First-principles data

PaSb (Pm$\bar{3}$m, No. 221) / r²SCAN+rVV10 / volume of the unit cell: 53.08 Å³ / number of formula units Z: 1
Ge2ZrF8 (C2/m) / vdW-DF2 (remark: doubtful: it relaxed to a cell whose proportions differ from the given one's by over 8%) / volume of the unit cell: 357.6 Å³ / number of atoms in the cell: 22 / volume per atom: 16.26 Å³
Ga2NSb (Pmc21) / optPBE-vdW / unit-cell volume: 157.7 Å³ / number of atoms in the cell: 8
(C$_{4}$H$_{4}$N$_{2}$)(C$_{2}$Br$_{4}$) (P$\bar{1}$, No. 2) / r²SCAN+rVV10 / unit cell volume: 258.2 Å³ / number of formula units Z: 1 / volume per atom: 16.14 Å³
LiNiMnO$_{4}$ (Imma, No. 74) / r²SCAN+U / unit-cell volume (Z = 4): 268.0 Å³
YAsP$_{4}$ (P2$_{1}$/m, No. 11) / r2SCAN meta-GGA / conventional cell volume (Z = 2): 253.4 Å³ / volume per atom: 21.12 Å³
palmierite-type Ba$_{3}$Nb$_{2}$O$_{8}$ (R$\bar{3}$m, No. 166) / PET-OMAD-S (machine-learned potential) / cell volume (hexagonal axes): 666.4 Å³ / number of atoms in the cell: 39
Ti$_{5}$PtSb$_{3}$ (P6$_{3}$/mcm, No. 193) / r2SCAN meta-GGA / volume of the conventional unit cell: 325.8 Å³ / number of formula units Z: 2 / volume per atom: 18.10 Å³
rock-salt sodium fluoride / DFT (PBE) / volume of the unit cell: 104.8 Å³ / number of atoms in the cell: 8
Ba$_{2}$SnTiO$_{6}$ (P4/mmm, No. 123) / PET-MAD-S 1.6 (machine-learned potential) / cell volume V: 134.5 Å³ / number of formula units Z: 1
CoRh$_{2}$Ni$_{3}$Al$_{6}$ (Pmm2, No. 25) / SevenNet-0 (machine-learned potential) / unit cell volume (12 atoms): 150.9 Å³
Na$_{3}$In$_{3}$SeS$_{5}$ (P31m, No. 157) / r2SCAN meta-GGA / unit-cell volume: 259.9 Å³ / number of atoms in the cell: 12
TiTaGe$_{2}$ (P4/mmm, No. 123) / DFT-LDA / cell volume V: 62.23 Å³ / number of formula units Z: 1 / volume per atom: 15.56 Å³
barium metasilicate (BaSiO$_{3}$) (R$\bar{3}$m, No. 166) / DFT-LDA / cell volume (hexagonal axes): 513.0 Å³ / number of formula units Z: 9
barite (barium sulfate) / HSE06 hybrid DFT / unit cell volume: 353.3 Å³ / number of formula units Z: 4
Li3Sc2Sn3 (P63/mcm) / r2SCAN meta-GGA / unit cell volume: 372.3 Å³ / number of formula units Z: 2 / volume per atom: 23.27 Å³